CHGNet 0.3.0 (machine-learned potential) run on Al3Co3Ni2Ti2 (P4mm, no. 99) finished: unit cell volume (10 atoms) = 123.7 Å³
PBEsol run on Al3Ni (Pm-3m) finished: unit-cell volume (Z = 1) = 55.26 Å³
r2SCAN run on In2MoO6 (P2_12_12_1, no. 19) finished: volume of the unit cell = 442.8 Å³, number of formula units Z = 4
PBE+U run on rutile (titania) finished: cell volume V (Z = 2) = 64.42 Å³
GFN1-xTB (tight binding) run on C4TaTi3 (P-43m, no. 215) finished: unit cell volume (Z = 1) = 95.99 Å³
HSEsol run on NaInTe2 (I-4m2) finished: volume of the unit cell = 263.1 Å³, number of atoms in the cell = 8, volume per atom = 32.89 Å³
PBEsol run on Ti2NbC2Si (P-6m2) finished: cell volume (12 atoms) = 144.5 Å³
PBEsol run on CrN4Nb2Ti (R3m, no. 160) finished: unit cell volume (hexagonal axes) = 232.1 Å³, number of formula units Z = 3
PBEsol run on hcp aluminum finished: unit cell volume (2 atoms) = 32.63 Å³
r2SCAN run on CHf3O4 (R-3m, no. 166) finished: volume of the conventional unit cell (hexagonal axes, 24 atoms) = 272.4 Å³, volume per atom = 11.35 Å³
r²SCAN+rVV10 run on Ba4OBr6 (P63mc) finished: unit cell volume = 726.2 Å³, number of atoms in the cell = 22
HSE12 run on SrAuCuGe2 (I-4m2) finished: unit cell volume (Z = 2) = 200.5 Å³, volume per atom = 20.05 Å³
BLYP run on La3Te4 (I-43d) finished: unit cell volume (Z = 4) = 983.9 Å³, volume per atom = 35.14 Å³
r2SCAN run on MoV3 (Cmcm, no. 63) finished: conventional cell volume = 220.7 Å³, number of formula units Z = 4, volume per atom = 13.80 Å³
r2SCAN run on Sr4PtAu (P4/mmm) finished: volume of the conventional unit cell = 210.3 Å³, number of atoms in the cell = 6
r2SCAN run on MgSe4Zn3 (Pm, no. 6) finished: unit cell volume = 189.0 Å³, number of formula units Z = 1